Simulation summary

Within r2SCAN with HSE06 band edges, Ge on Sb's site in MgTa2Ir3Sb3 (Cc) (site 4a at 0.25 0.25 0.26) is found to have a (0/−) level relative to the valence band maximum of 0.04 eV and a (0/−) level's depth below the conduction band minimum of 1.48 eV.